Formula & Space group & Case & Functional & Result & experiment \\
\hline
MnPO$_4$ (manganese(III) phosphate) & C2/c & - & r²SCAN+U & maximum phonon frequency 1156 cm^-1; ω$_{LO}$,max at Γ 1156 cm^-1; mean vibrational frequency 499 cm^-1; T$_D$ derived from the average phonon frequency 957 K; largest frequency gap in the phonon band structure 221 cm^-1; vibrational energy at 0 K 92.8 meV per atom & - \\
AlNpO$_3$ & R$\bar{3}$c & - & r²SCAN+U & net magnetic moment μ 0.0 μB per atom & - \\
stannite Cu$_2$HgSnSe$_4$ & - & shear strain of +4.5% between the [001] and [110] directions & LDA & theoretical E$_g$ 0.0 eV & unstrained Cu2HgSnSe4 (stannite, I-42m): band gap 0.17 eV (300 K, direct) \\
BSeCl & Amm2 & uniaxially strained by -1% along [010] & LDA & wavenumber of the lowest-lying optical phonon at the Brillouin zone centre (negative if imaginary) 69.30 cm^-1 & - \\
Ir$_2$HfAl & P4/mmm & - & r2SCAN & DOS(E$_F$) 0.33 per eV per atom & - \\
C$_7$H$_3$Cl$_2$N & C2/m & - & r²SCAN+rVV10 & band gap pressure coefficient -169 meV/GPa; theoretical volume deformation potential of the band gap a$_V$ 1.91 eV; theoretical dE_g^dir/d ln V 0.93 eV; bulk modulus of elasticity 11.3 GPa & - \\
Ga2Sn4BiAs & Aem2 & +1.2% biaxial strain in the (001) plane & r²SCAN+SOC & theoretical E$_g$ 0.0 eV & - \\
Ru(0001) in contact with Bi$_2$O$_3$($\bar{1}$01) & - & - & r²SCAN+rVV10 & separation between the metal and substrate slabs 1.96 Å & - \\